Compound & Symmetry & System & Theory & Remark & Result & experimental value \\
\hline
Fe$_4$InGa & P-3m1 & 1/1 SL & PBEsol+DMFT & - & largest local d moment surviving at long times in the paramagnet 1.906 μB; largest equal-time local magnetic moment of any d shell 2.369 μB & - \\
Dy$_2$CF$_2$ & P-3m1 & - & r2SCAN+rVV10 & - & maximum M$_2$ (longitudinal acoustic mode) 12.83 10⁻¹⁵ s³/kg; largest Brillouin scattering figure of merit n⁷p²/ρv 283.2 10⁻⁹ m² s/kg; pressure dependence of the mean index of refraction d⟨n⟩/dP 2.94 10⁻³ per GPa; max. stress optical coefficient (SOC) 16.62 per TPa & - \\
Zr$_2$NbH$_6$ & I4/mmm & - & r2SCAN & - & ρ 5.96 g/cm³; E$_{compound}$ − E$_{competing}$ phases 1 meV/atom; E$_{coh}$ 4.05 eV/atom; total DOS at the Fermi energy 0.36 per eV per atom & - \\
V$_2$RuIr & Cmcm & - & r2SCAN & - & modulus of the ruthenium nuclear quadrupole coupling e²Qq/h 21.6 MHz; highest nuclear quadrupole resonance frequency of ruthenium 5.81 MHz & - \\
hcp Mg & P6$_3$/mmc & -3.6% [11-20] uniaxial strain & r2SCAN & - & ρ(300 K) 4.0 μΩ-cm & unstrained Mg (hexagonal, P63/mmc): resistivity = 4.45 μΩ cm (298 K) \\
VMn$_3$Ge$_2$C$_2$ & P3m1 & - & r2SCAN & - & mean density of states in a window of roughly ±0.2 eV centred on E$_F$ 0.313 states/eV per atom; spin polarisation near the Fermi level -47.49 %; maximum local spin moment 2.385 μB & - \\
Pd$_8$Cu$_2$Al & C2/m & - & r2SCAN & - & reflectivity at 450 nm 58 %; reflectivity at 550 nm 62 %; reflectivity at 633 nm 65 %; reflectivity at 650 nm 66 % & - \\
ScTa$_2$(P$_2$O$_7$)$_3$ & P2$_1$/c & - & r2SCAN & - & density of states at the Fermi level with spin-orbit coupling 0.14 per eV per atom; cohesion energy calculated with SO coupling 5.96 eV/atom & - \\
ZrW$_2$S$_2$Se$_4$ & C2 & - & rVV10 & - & average of the 6 shortest interatomic distances from the W site 2.565 angstrom & - \\
Hf$_2$AsP & P6$_3$/mmc & - & r2SCAN & - & elastic stiffness constant C$_{11}$ 220 GPa; elastic stiffness constant C$_{12}$ 96.6 GPa; elastic stiffness constant C$_{13}$ 104 GPa; elastic stiffness constant C$_{33}$ 257 GPa; elastic stiffness constant C$_{44}$ 133 GPa & - \\
Sr$_5$Si$_3$ & I4/mcm & - & HSE06+SOC & - & intrinsic carrier concentration n$_i$ at T = 300 K 1e+20 cm⁻³; intrinsic carrier concentration n$_i$ at T = 600 K 1.7e+20 cm⁻³; intrinsic carrier concentration n$_i$ at T = 900 K 2.7e+20 cm⁻³ & - \\
IrRh$_3$ & Cmmm & - & r2SCAN & - & λ 0.433; electronic mean free path at T = 300 K 6.751 nm & - \\
BiInO$_4$ & P2/c & CB electrons & r2SCAN+SOC & The undoped crystal's own electrons and holes change the coefficient by 10 μV/K or more up to 10¹⁹ per cm³ at 600 K and up to 10¹⁹ at 900 K, and the second set's often at heavier doping and lower temperature too. Those values hang on the gap, and on giving electrons and holes the same relaxation time. r2SCAN usually makes a gap too narrow. HSE06 gives these bands a gap of 1.16 eV & largest ratio of power factor to scattering time at 900 K with a thermopower of at least 100 μV/K in magnitude 7.0 ×10¹⁰ W/(m K² s) & - \\
SiO$_2$ (01-11) [P3$_2$21] on top of ScAlN$_2$ (110) [Pmc2$_1$] [wurtzite (10-10)] & - & - & r2SCAN+rVV10 with HSE06 band edges & - & valence band offset (SiO$_2$ relative to ScAlN$_2$) -3.34 eV; conduction band offset (SiO$_2$ relative to ScAlN$_2$) 0.31 eV & - \\
Pd$_8$Al & I4/mmm & - & r2SCAN & - & V/N 14.7 Å³ per atom & - \\
BaMnGa$_3$ & Pm-3m & - & r2SCAN & - & Ba-site V$_{zz}$ 0.00 ×10²¹ V/m²; Mn-site V$_{zz}$ 0.00 ×10²¹ V/m²; Ga-site V$_{zz}$ -15.7 ×10²¹ V/m²; electric field gradient asymmetry η at the gallium nucleus 0.00; modulus of the gallium nuclear quadrupole coupling e²Qq/h 64.9 MHz; highest nuclear quadrupole resonance frequency of gallium 32.4 MHz & - \\